Calculated properties

crystal, space group, theory, result
BeZnTe2, Pmn21, r2SCAN meta-GGA, cell volume 202.8 Å³; number of formula units Z 2
Cu2PbO2, C2/c, DFT (PBE), unit cell volume (20 atoms) 311.5 Å³; volume per atom 15.58 Å³
CuAu2TiSe4, P21/m, r²SCAN+rVV10, unit cell volume 352.5 Å³; number of formula units Z 2; volume per atom 22.03 Å³
FePb2C6N6, P-3, rVV10, unit-cell volume (Z = 1) 243.5 Å³; volume per atom 16.24 Å³
Cr3W6Mo2, C2/m, r2SCAN meta-GGA, conventional cell volume (22 atoms) 325.0 Å³
NbOBrF2, Pc, r²SCAN+rVV10, cell volume (Z = 2) 189.0 Å³
ScNbFe2, Fm-3m, r2SCAN meta-GGA, unit cell volume 238.2 Å³; number of atoms in the cell 16
Sr5Zn2Sn, I4/mcm, r2SCAN meta-GGA, cell volume V 1156 Å³; number of atoms in the cell 32; volume per atom 36.12 Å³
MgAl2O4 (magnesium aluminum oxide), R3m, DFT (PBEsol), "unit cell volume (hexagonal axes, Z = 6) 397.1 Å³; volume per atom 9.455 Å³"
pyrite iron disulphide, Pa-3, optB88-vdW, volume of the unit cell 160.2 Å³; number of formula units Z 4
W5Ag3, Immm, PET-OMat-S (machine-learned potential), unit cell volume 264.6 Å³; number of formula units Z 2
PtNi3Ge2, P4mm, PET-OMat-S (machine-learned potential), volume of the conventional unit cell 79.61 Å³; number of formula units Z 1
Zr3In2Al, P4/mmm, HSEsol, unit cell volume (6 atoms) 122.3 Å³
Li3InAl2Se6, I-4, r2SCAN meta-GGA, volume of the conventional unit cell 1162 Å³; number of formula units Z 4; volume per atom 24.21 Å³
NaAuB2Te4, I422, DFT (PBE), unit cell volume (16 atoms) 388.0 Å³
Ga3Al2P4Sb, Cm, PET-OMat-S (machine-learned potential), volume of the conventional unit cell 449.2 Å³; number of formula units Z 2
Cs4Ag2Te3, Cmcm, r2SCAN meta-GGA, cell volume 1628 Å³; number of formula units Z 4
Ru2Ge3, P-4c2, r2SCAN meta-GGA, unit cell volume (20 atoms) 305.2 Å³
Ag2Au, R-3m, r2SCAN meta-GGA, "volume of the conventional unit cell (hexagonal axes, 9 atoms) 156.1 Å³"
Ca4CoCuAg2N2, I4/mmm, DFT (PBEsol), conventional cell volume 358.3 Å³; number of atoms in the cell 20
Ta2CrIr, P4/mmm, SevenNet-0 (machine-learned potential), unit cell volume (Z = 1) 62.21 Å³; volume per atom 15.55 Å³
Ga2Al4P2SbAs3, P1, MACE-MPA-0+D3(BJ) (machine-learned potential), unit cell volume (12 atoms) 271.8 Å³
In2GaAlS6, R3, SevenNet-l3i5 (machine-learned potential), "conventional cell volume (hexagonal axes, 30 atoms) 614.9 Å³"
InSn3, P-4m2, r²SCAN+rVV10, volume of the conventional unit cell 109.4 Å³; number of formula units Z 1
RuCuO3, R-3, optPBE-vdW, unit cell volume (hexagonal axes) 321.3 Å³; number of atoms in the cell 30
GeSi3, Imm2, revPBE, unit cell volume 344.9 Å³; number of formula units Z 4
Hf2CBi, P63/mmc, r2SCAN meta-GGA, unit cell volume 145.1 Å³; number of atoms in the cell 8
Na5AgTe3, P-62m, DFT (PBEsol), volume of the unit cell (Z = 1) 290.7 Å³
Ta2SbVO10, Pm, MACE-MPA-0 (machine-learned potential), unit cell volume (Z = 1) 171.7 Å³; volume per atom 12.27 Å³
BeAg2SiSe4, I-4, PET-OMat-S (machine-learned potential), unit-cell volume (Z = 2) 366.2 Å³
BaSrCeO4, Pmc21, r2SCAN meta-GGA, conventional cell volume 244.7 Å³; number of formula units Z 2
GeW18S35, P3m1, vdW-DF3-opt2, volume of the unit cell 961.7 Å³; number of atoms in the cell 54